Simulation summary

| formula | space group | functional | nearest neighbours (H–N) [Å] | nearest neighbours (C–H) [Å] | nearest neighbours (O–N) [Å] | nearest neighbours (N–N) [Å] | nearest neighbours (C–N) [Å] |
|---|---|---|---|---|---|---|---|
| C3H12N12O2 | P-1 | r2SCAN+rVV10 | 1.02 | 1.09 | 1.25 | 1.30 | 1.33 |